At the DFT (PBEsol) level, FePdNi2 (Pmm2) shows a unit cell volume of 94.26 Å³ and a number of formula units Z of 2.

According to PET-OMat-S (machine-learned potential), InGeTe$_2$ (R$\bar{3}$m) has a cell volume (hexagonal axes) of 346.0 Å³, a number of atoms in the cell of 12 and a volume per atom of 28.83 Å³.

At the WC level, ZnNi$_2$V (P4/mmm) shows a cell volume V of 45.92 Å³, a number of atoms in the cell of 4 and a volume per atom of 11.48 Å³.

At the DFT (PBEsol) level, pyrite-type ZnSe$_2$ (Pa$\bar{3}$) shows a cell volume of 243.5 Å³, a number of formula units Z of 4 and a volume per atom of 20.29 Å³.

At the PBE+D2 level, MgO (Fm-3m) shows a cell volume of 74.01 Å³, a number of atoms in the cell of 8 and a volume per atom of 9.251 Å³.

At the DFT (r2SCAN) level, Ga$_6$ScAs$_7$ (R3m) shows a cell volume V (hexagonal axes) of 988.3 Å³ and a number of formula units Z of 3.

At the SG4 level, B4NP2As (P3m1) shows a volume of the unit cell of 84.61 Å³ and a number of atoms in the cell of 8.

At the r2SCAN+rVV10 level, Nb$_2$PdS$_5$ (Cmcm) shows a volume of the unit cell (Z = 4) of 660.5 Å³.

At the r2SCAN+U level, V$_6$CrMg$_6$LiO$_{14}$ (R$\bar{3}$) shows a unit cell volume (hexagonal axes) of 799.7 Å³ and a number of atoms in the cell of 84.

At the DFT (r2SCAN) level, Sm2Au2Cd (P4/mbm) shows a volume of the unit cell (Z = 2) of 244.2 Å³ and a volume per atom of 24.42 Å³.

At the optB86b-vdW level, Ni4CuAl3 (P4/mmm) shows a cell volume V (8 atoms) of 93.49 Å³.

According to PBE+D3(BJ), Zr2Pt3S2Se8 (P-3m1) has a unit-cell volume of 322.0 Å³, a number of formula units Z of 1 and a volume per atom of 21.46 Å³.

At the DFT (r2SCAN) level, PtCu$_4$Ag$_2$ (Imm2) shows a unit cell volume of 193.0 Å³ and a number of formula units Z of 2.

According to DFT (r2SCAN), Zr8Ga4CN3 (P-3m1) has a cell volume V of 261.3 Å³ and a number of atoms in the cell of 16.

According to B3LYP, Al$_2$InAuPd$_2$Ti$_3$Li$_2$ (Imm2) has a volume of the unit cell (22 atoms) of 360.6 Å³.

At the SevenNet-l3i5 (machine-learned potential) level, Ta3Se (Pm-3n) shows a unit-cell volume (Z = 2) of 137.8 Å³ and a volume per atom of 17.23 Å³.

At the Stillinger-Weber (force field) level, Hg$_2$TeS (P$\bar{4}$m2) shows a unit cell volume of 116.3 Å³ and a number of atoms in the cell of 4.

According to DFT (PBE), ThY$_3$N$_4$ (R$\bar{3}$m) has a unit cell volume (hexagonal axes) of 371.0 Å³ and a number of atoms in the cell of 24.

At the HSEsol level, SnBiAgSe$_3$ (R3m) shows a unit cell volume (hexagonal axes, Z = 3) of 479.9 Å³.

At the r2SCAN+rVV10 level, SnFeNiMgSe$_4$ (Pm) shows a unit-cell volume (Z = 2) of 348.5 Å³.

According to DFT (PBEsol), Ru3PtGeSi3 (P4mm) has a unit cell volume of 104.6 Å³ and a number of atoms in the cell of 8.

At the DFT (r2SCAN) level, Hf$_4$N$_3$ (R$\bar{3}$m) shows a unit cell volume (hexagonal axes, Z = 3) of 277.8 Å³.

At the DFT (PBEsol) level, PdV$_5$ (P4/mmm) shows a unit cell volume (Z = 1) of 79.92 Å³ and a volume per atom of 13.32 Å³.

At the PET-OMAD-S (machine-learned potential) level, GaIn$_2$SbAs$_4$ (I$\bar{4}$) shows a volume of the conventional unit cell of 451.5 Å³ and a number of formula units Z of 2.

At the DFT (PBEsol) level, B$_2$NP (P3m1) shows a unit cell volume of 34.77 Å³ and a number of atoms in the cell of 4.

At the MACE-MPA-0 (machine-learned potential) level, Pb$_3$SnSTe$_3$ (Pmm2) shows a unit-cell volume (Z = 1) of 268.3 Å³ and a volume per atom of 33.54 Å³.

At the DFT (PBE) level, MgSnO3 (I4/mcm) shows a volume of the conventional unit cell (Z = 4) of 244.9 Å³.

At the r2SCAN+rVV10 level, RuK$_2$F$_6$ (C2/m) shows a cell volume (Z = 2) of 254.3 Å³.

At the MACE-MPA-0 (machine-learned potential) level, Ti$_3$Zr$_3$SiAs$_2$ (P$\bar{6}$2m) shows a unit-cell volume (9 atoms) of 157.7 Å³.

According to SevenNet-l3i5 (machine-learned potential), Sr2SnNbO6 (P4/mmm) has a unit cell volume of 139.1 Å³ and a number of atoms in the cell of 10.

According to DFT (r2SCAN), ScTi2Se4 (Cmmm) has a unit cell volume (Z = 2) of 299.0 Å³ and a volume per atom of 21.36 Å³.

According to CHGNet 0.3.0 (machine-learned potential), HfZr2N3 (P-3m1) has a unit-cell volume (6 atoms) of 72.43 Å³ and a volume per atom of 12.07 Å³.